With r2SCAN+rVV10, we obtain for CsRb2Ge2I7 (space group C2/m) a convex hull distance ΔE_hull of 19 meV/atom, a cohesive energy E_c of 2.75 eV/atom, a theoretical density of 4.33 g/cm^3 and a formation energy per atom including spin-orbit coupling of -1.013 eV/atom. With r2SCAN+U, we obtain for Ho2Cu2O5 (space group Pna2_1) (remark: 4f levels left out) a convex hull distance ΔE_hull of 20 meV/atom, a theoretical density of 7.69 g/cm^3 and a total magnetization excluding 4f moments of 0.00 μB per formula unit. Calculations on GaVO4 (space group I-4) with DFT-r2SCAN yield a convex hull distance ΔE_hull of 37 meV/atom, a cohesive energy E_c of 5.44 eV/atom and a theoretical density of 2.63 g/cm^3. With DFT-r2SCAN, we obtain for K2SbCl3F2 (space group P2_12_12_1) a convex hull distance ΔE_hull of 0.0 meV/atom, a cohesive energy E_c of 3.40 eV/atom, a theoretical density of 2.86 g/cm^3 and a formation energy per atom including spin-orbit coupling of -2.159 eV/atom.